DFT results

formula & symmetry & functional & result \\
\hline
tetragonal F6 Nb1 V1 & I4/mmm & DFT (PBEsol) & volume of the conventional unit cell (16 atoms) 252.0 Å³; volume per atom 15.75 Å³ \\
hexagonal Co3 Ir1 Nb2 & P63/mmc & DFT (PBEsol) & volume of the conventional unit cell 156.8 Å³; number of atoms in the cell 12 \\
tetragonal Ba1 Mg1 Pb1 & P4/nmm & r2SCAN meta-GGA & volume of the conventional unit cell (Z = 2) 205.0 Å³ \\
monoclinic C2 Ge2 Si3 Ta1 & Pm & SevenNet-l3i5 (machine-learned potential) & volume of the conventional unit cell 125.5 Å³; number of atoms in the cell 8 \\